DFT results

crystal  space group  method  result
M'-type YTaO4  -  vdW-DF  unit-cell volume (12 atoms) 155.6 Å³; volume per atom 12.97 Å³
monoclinic C17H13N  C2/c  r2SCAN+rVV10  unit-cell volume (124 atoms) 1173 Å³
tetragonal Na3AuTe  P4/nmm  DFT (r2SCAN)  unit-cell volume 279.3 Å³; number of formula units Z 2
β-GaO(OH)  Pmn21  hybrid DFT (HSE06)  unit-cell volume 63.36 Å³; number of formula units Z 2; volume per atom 7.920 Å³
Ca3BiCl3  Pm-3m  r2SCAN+rVV10  unit-cell volume (Z = 1) 212.4 Å³; volume per atom 30.34 Å³
tetragonal SrAl2PbO6  P4/mmm  DFT (r2SCAN)  unit-cell volume (Z = 1) 107.3 Å³
cubic KF3  Im-3  DFT (PBE)  unit-cell volume (32 atoms) 704.3 Å³
rhombohedral PbCdSeS  R3m  DFT (r2SCAN)  unit-cell volume (hexagonal axes) 296.3 Å³; number of formula units Z 3